DFT results

[r2SCAN] Ba₃Ir₄Sn₁₆ (space group I4/mmm, #139): Ba-5d N(EF) per eV per Ba atom = 0.32, Ir-5d N(EF) per eV per Ir atom = 0.47, Sn-5s N(EF) per eV per Sn atom = 0.065, Sn-5p N(EF) per eV per Sn atom = 0.43
[r2SCAN] Y₂Al₃Si (space group Pmm2, #25): Y-4d N(EF) per eV per Y atom = 0.64, Al-3p N(EF) per eV per Al atom = 0.23, Si-3p N(EF) per eV per Si atom = 0.11
[r2SCAN] Ta2Mn (space group Cmcm): Ta-5d N(EF) per eV per Ta atom = 0.36, Mn-3d N(EF) per eV per Mn atom = 0.27
[r2SCAN+rVV10] Tl₃TeS₃ (space group C2/m, #12): Tl-6s N(EF) per eV per Tl atom = 0.030, Tl-6p N(EF) per eV per Tl atom = 0.019, Te-5s N(EF) per eV per Te atom = 0.00, Te-5p N(EF) per eV per Te atom = 0.13, S-3p N(EF) per eV per S atom = 0.093
[r2SCAN] Y₄IrIn (space group F4̄3m, #216): Y-4d N(EF) per eV per Y atom = 0.61, Ir-5d N(EF) per eV per Ir atom = 0.11, In-5s N(EF) per eV per In atom = 0.007, In-5p N(EF) per eV per In atom = 0.27
[r2SCAN] CoIrZnAl (space group F4̄3m, #216): Co-3d N(EF) per eV per Co atom = 0.34, Ir-5d N(EF) per eV per Ir atom = 0.21, Zn-3d N(EF) per eV per Zn atom = 0.016, Al-3p N(EF) per eV per Al atom = 0.17
[r2SCAN] MnCoIrGa (space group F-43m): Mn-3d N(EF) per eV per Mn atom = 0.29, Co-3d N(EF) per eV per Co atom = 0.29, Ir-5d N(EF) per eV per Ir atom = 0.28, Ga-4s N(EF) per eV per Ga atom = 0.024, Ga-4p N(EF) per eV per Ga atom = 0.16
[r2SCAN] CsAuTl (space group P2₁/c, #14): Au-5d N(EF) per eV per Au atom = 0.051, Tl-6s N(EF) per eV per Tl atom = 0.041, Tl-6p N(EF) per eV per Tl atom = 1.09
[r2SCAN] Ba₃InGaGe₂ (space group Imm2, #44): Ge-4p N(EF) per eV per Ge atom = 0.17
[r2SCAN] Lu₃Al₂ (space group P4₂/mnm, #136): Lu-5d N(EF) per eV per Lu atom = 0.75, Lu-4f N(EF) per eV per Lu atom = 0.002, Al-3p N(EF) per eV per Al atom = 0.22
[r2SCAN] KH₂C₁₀O₈S₄ (space group P1̄, #2): H-1s N(EF) per eV per H atom = 0.00, C-2p N(EF) per eV per C atom = 0.085, O-2p N(EF) per eV per O atom = 0.010, S-3p N(EF) per eV per S atom = 0.38
[r2SCAN] Sr₃Pt₂Cu₄ (space group C2/m, #12): Sr-4d N(EF) per eV per Sr atom = 0.30, Pt-5d N(EF) per eV per Pt atom = 0.21, Cu-3d N(EF) per eV per Cu atom = 0.097
[r2SCAN] AgZn₅Al₆ (space group Cmmm, #65): Ag-4d N(EF) per eV per Ag atom = 0.066, Zn-3d N(EF) per eV per Zn atom = 0.013, Al-3p N(EF) per eV per Al atom = 0.28
[r2SCAN] Sr₅Ga₅Si (space group P6̄m2, #187): Sr-4d N(EF) per eV per Sr atom = 0.29, Ga-4s N(EF) per eV per Ga atom = 0.023, Ga-4p N(EF) per eV per Ga atom = 0.32, Si-3p N(EF) per eV per Si atom = 0.39
[r2SCAN] Ca₂PtZn₂ (space group C2/c, #15): Ca-3d N(EF) per eV per Ca atom = 0.42, Pt-5d N(EF) per eV per Pt atom = 0.13, Zn-3d N(EF) per eV per Zn atom = 0.006
[r2SCAN] VFeCu (space group Cmcm, #63): V-3d N(EF) per eV per V atom = 0.70, Fe-3d N(EF) per eV per Fe atom = 0.56, Cu-3d N(EF) per eV per Cu atom = 0.12
[r2SCAN] NaTl₃Tc₂O₈ (space group C2/m, #12): Tl-6s N(EF) per eV per Tl atom = 0.005, Tl-6p N(EF) per eV per Tl atom = 0.033, Tc-4d N(EF) per eV per Tc atom = 0.44, O-2p N(EF) per eV per O atom = 0.10
[r2SCAN] NbNi₄ (space group Imma, #74): Nb-4d N(EF) per eV per Nb atom = 0.39, Ni-3d N(EF) per eV per Ni atom = 0.32
[r2SCAN] HfNiIrGa (space group F4̄3m, #216): Hf-5d N(EF) per eV per Hf atom = 0.12, Ni-3d N(EF) per eV per Ni atom = 0.25, Ir-5d N(EF) per eV per Ir atom = 0.13, Ga-4s N(EF) per eV per Ga atom = 0.012, Ga-4p N(EF) per eV per Ga atom = 0.068
[r2SCAN] SrLaCo₂Si₂ (space group P4mm, #99): Sr-4d N(EF) per eV per Sr atom = 0.71, La-5d N(EF) per eV per La atom = 1.16, La-4f N(EF) per eV per La atom = 0.067, Co-3d N(EF) per eV per Co atom = 0.53, Si-3p N(EF) per eV per Si atom = 0.23
[r2SCAN] MnNiRhIn (space group F4̄3m, #216): Mn-3d N(EF) per eV per Mn atom = 0.14, Ni-3d N(EF) per eV per Ni atom = 0.22, Rh-4d N(EF) per eV per Rh atom = 0.29, In-5s N(EF) per eV per In atom = 0.034, In-5p N(EF) per eV per In atom = 0.24
[r2SCAN] Pd₄Pt₃Cu₂ (space group C2/m, #12): Pd-4d N(EF) per eV per Pd atom = 1.37, Pt-5d N(EF) per eV per Pt atom = 1.60, Cu-3d N(EF) per eV per Cu atom = 0.39
[r2SCAN] MgCuIn₄ (space group I4/mcm, #140): Cu-3d N(EF) per eV per Cu atom = 0.065, In-5s N(EF) per eV per In atom = 0.099, In-5p N(EF) per eV per In atom = 0.31
[r2SCAN+rVV10] La₄As₃ (space group I4̄3d, #220): La-5d N(EF) per eV per La atom = 1.46, La-4f N(EF) per eV per La atom = 0.16, As-4s N(EF) per eV per As atom = 0.010, As-4p N(EF) per eV per As atom = 0.17